First-principles data

We ran r2SCAN+rVV10 on CrTeI (Pmmn) and found that its unscreened plasma frequency is 1.19 eV, its root-mean-square Fermi velocity is 3.15 ×10⁵ m/s, its interconnect figure of merit ρλ is 133 ×10⁻¹⁶ Ω m², its min. plasma freq. is 0.37 eV, its plasma frequency along the direction where it is highest is 1.82 eV and its ρλ product along the best axis is 60.2 ×10⁻¹⁶ Ω m².

We ran DFT-r2SCAN on tetragonal Y4NiB14 (P4/mnc) and found that its EFG Vzz (Y) is -5.29 ×10²¹ V/m², its quadrupole asymmetry parameter for yttrium is 0.29, its EFG Vzz (Ni) is 4.98 ×10²¹ V/m², its quadrupole asymmetry parameter for nickel is 0.00, its abs(CQ) for Ni is 19.5 MHz and its highest Ni NQR frequency is 9.75 MHz.

We ran DFT-r2SCAN on orthorhombic Ca2Ni5Sb3 (Cmc2_1) and found that its unscreened plasma frequency is 2.88 eV, its root-mean-square Fermi velocity is 3.38 ×10⁵ m/s, its interconnect figure of merit ρλ is 20.9 ×10⁻¹⁶ Ω m², its min. plasma freq. is 1.53 eV, its plasma frequency along the direction where it is highest is 4.28 eV and its ρλ product along the best axis is 9.91 ×10⁻¹⁶ Ω m².

We ran HSE06 + spin-orbit coupling on p-type transport in triclinic tristrontium tetraphosphate (P-1) (remark: The holes are so heavy that they may hop rather than move in bands, which the calculation assumes) and found that its maximum power factor divided by relaxation time at 300 K is 5.5 ×10¹⁰ W/(m K² s).

When tetragonal ScV2O4 (I4_1/amd) is calculated with r2SCAN+U, the log-log slope of magnetic moment versus volume is 0.24 and the bulk modulus B is 185 GPa.

We ran PBEsol+D3(BJ) on a 2D form of rhombohedral As2SSe2 (R-3m) (2L) and found that its energy of cleavage is 0.73 J/m^2.

When the (001) surface plane of monoclinic La4Mg7Ge6 (C2/m) (terminated by half a layer of Mg over LaMg) is calculated with DFT-r2SCAN, the surface energy per unit area is 0.92 J/m^2.

When Zr12Co6Sb (Im-3) is calculated with DFT-r2SCAN, the heat of formation is -0.19 eV atom⁻¹.